Simulation summary

Calculations on Ba2Mg3Ge4 (C2/m, #12) with DFT (r2SCAN) yield a Ba 5d partial density of states at the Fermi level per eV per Ba atom of 0.54, a Ge 4s partial density of states at the Fermi level per eV per Ge atom of 0.050 and a Ge 4p partial density of states at the Fermi level per eV per Ge atom of 0.24.
With DFT (r2SCAN), we obtain for Ti5Nb5P6 (Amm2) a Ti 3d partial density of states at the Fermi level per eV per Ti atom of 0.71, a Nb 4d partial density of states at the Fermi level per eV per Nb atom of 0.93 and a P 3p partial density of states at the Fermi level per eV per P atom of 0.076.
Calculations on Y5GeAs4 (I4/m, #87) with DFT (r2SCAN) yield an Y 4d partial density of states at the Fermi level per eV per Y atom of 0.24, a Ge 4s partial density of states at the Fermi level per eV per Ge atom of 0.004, a Ge 4p partial density of states at the Fermi level per eV per Ge atom of 1.33, an As 4s partial density of states at the Fermi level per eV per As atom of 0.003 and an As 4p partial density of states at the Fermi level per eV per As atom of 0.24.
Calculations on W5N6 (P6_3/mcm, #193) with DFT (r2SCAN) yield a W 5d partial density of states at the Fermi level per eV per W atom of 0.12 and a N 2p partial density of states at the Fermi level per eV per N atom of 0.022.